[HSE] cubic TaCoSr₂O₆(110) surface [Fm3̄m], a half-occupied layer of O termination above Sr₂CoTaO₂, from the bulk band edges: surface ionization energy = 7.46 eV
[HSE] rhombohedral RhGaSr₃O₆(112̄0) surface [R3̄c], 2 Sr termination above 2 O, from the bulk band edges: surface ionization energy = 3.46 eV
[GGA-PBEsol] tetragonal ordered Mg₀.₇₅Zn₀.₂₅O(100) surface [P4/nmm], 6.0 Å slab: surface ionization energy = 4.57 eV
[r²SCAN] monoclinic MnBi₄S₇(010) surface [C2/m], MnBi4S7 termination above MnBi4S7, from the bulk band edges: surface ionization energy = 5.16 eV
[HSE] monoclinic ScYGeO₅(100) surface [C2/c], O termination above O and YScGeO, from the bulk band edges: surface ionization energy = 7.79 eV
[HSE] triclinic C₁₈H₃₂MnN₂O₈P₂(001) surface [P1̄], H termination above CH₄, C₃H₂ (out of C₃H₃), 2 H (out of H₂N), PO (out of HPO) and O, from the bulk band edges: surface ionization energy = 5.92 eV
[HSE] tetragonal PtLa₂BaO₅(110) surface [P4/mbm], La termination above a half-occupied layer of Ba₂O₂ and 2 O, from the bulk band edges (remark: The ionisation energy lies outside the usual range, so it may be wrong): surface ionization energy = 2.17 eV
[HSE] monoclinic SnTi₃O₈(100) surface [P2], 2 O termination above 2 Ti, from the bulk band edges: surface ionization energy = 8.98 eV